crystal; space group; theory; unit cell volume (8 atoms) [Å³]; volume per atom [Å³]
Ti4Ge2SnPb; P2/m; GGA-PBEsol; 152.2; 19.02